Calculated properties

| formula | symmetry | case | theory | remark | result |
|---|---|---|---|---|---|
| AuPt$_{4}$Mg$_{5}$ | P4/mmm, No. 123 | - | r2SCAN | - | bulk modulus 126 GPa |
| P63/mmc Ru(10-10) on Fd-3m C(111), fit 3 | - | - | r2SCAN+rVV10 with HSE06 band edges | this method failed a lab check: a barrier's change between two metals on one substrate | electron barrier 4.23 eV; hole barrier 1.08 eV |
| Ga$_{2}$Ir$_{4}$FeMg | P4/mmm, No. 123 | - | r2SCAN | - | electrons per atom (filled shells, Ga 4p) 2.5; band centre from the Fermi level (filled shells, Ga 4p) -4.61 eV |
| SrGa$_{2}$P$_{4}$O$_{14}$ | P-1, No. 2 | T = 600 K | r2SCAN | - | frequency below which heat is carried in 100 nm grains (50%) 100 cm-1; frequency below which heat is carried in 100 nm grains (90%) 403 cm-1 |
| CoMnCr2O6 | R3 | - | r2SCAN+U | - | field gradient Vzz (Co) 10.6 ×10²¹ V/m²; field gradient's asymmetry (Co) 0.00; quadrupole coupling size (Co) 108 MHz; highest NQR line (Co) 23.1 MHz; field gradient Vzz (Mn) 0.66 ×10²¹ V/m²; field gradient's asymmetry (Mn) 0.00 |
| SnPt$_{5}$P | P4/mmm, No. 123 | - | r2SCAN | without LO-TO splitting | highest zone-center phonon frequency 345 cm-1 |
| TaNb2Al9 | Fmmm | - | r2SCAN | - | lattice constant a 5.423 Å; lattice constant b 8.552 Å; lattice constant c 16.27 Å; density 5.367 g/cm³; mean distance to the nearest neighbour 2.708 Å |
| SrGeS$_{3}$ | C2/m, No. 12 | - | r2SCAN+rVV10 | - | bulk over shear modulus 2.01; longitudinal sound speed 4.40 km/s; transverse sound speed 2.41 km/s; mean sound speed 2.68 km/s; Debye temperature 277 K; minimum lattice thermal conductivity 0.62 W/(m K) |
| AgMgCa$_{4}$ | P4/mmm, No. 123 | - | MACE-MPA-0 (machine-learned potential) | - | elastic constant C44 17.65 GPa; Poisson's ratio (Hill average) 0.254; longitudinal speed of sound in a polycrystal 4.007 km/s; transverse speed of sound in a polycrystal 2.301 km/s; elastic Debye temperature 236.8 K |
| TaPdBO$_{6}$ | P2/c, No. 13 | - | r2SCAN | - | net magnetic moment 0.00 μB/atom |
| SbS | P-3m1, No. 164 | (0001) biaxial strain, ε = +1% | r2SCAN+D3(BJ) | - | energy relative to the unstrained cell 1.433 meV/atom; mean in-plane stress, positive in tension 0.894 GPa |
| UCdCsBr$_{6}$ | P312, No. 149 | - | r2SCAN+U | - | electron mass (in the ab plane) 0.71 m_e; electron mass (along c) 1.1 m_e |